Calculated properties

crystal & symmetry & functional & result \\
\hline
Sc₄CoPt₂ & R3̄m & DFT (r2SCAN) & Sc 3d partial density of states at the Fermi level per eV per Sc atom 0.38; Co 3d partial density of states at the Fermi level per eV per Co atom 0.18; Pt 5d partial density of states at the Fermi level per eV per Pt atom 0.067 \\
Hf₄ON & P2₁/c & DFT (r2SCAN) & Hf 5d partial density of states at the Fermi level per eV per Hf atom 0.53; O 2p partial density of states at the Fermi level per eV per O atom 0.065; N 2p partial density of states at the Fermi level per eV per N atom 0.092 \\
MgZn₇Ga₁₂ & R3̄ & DFT (r2SCAN) & Zn 3d partial density of states at the Fermi level per eV per Zn atom 0.012; Ga 4s partial density of states at the Fermi level per eV per Ga atom 0.11; Ga 4p partial density of states at the Fermi level per eV per Ga atom 0.32 \\
Eu₂PtSi₃ & P6/mmm & DFT (r2SCAN) & Eu 5d partial density of states at the Fermi level per eV per Eu atom 0.28; Eu 4f partial density of states at the Fermi level per eV per Eu atom 1.62; Pt 5d partial density of states at the Fermi level per eV per Pt atom 0.22; Si 3p partial density of states at the Fermi level per eV per Si atom 0.22 \\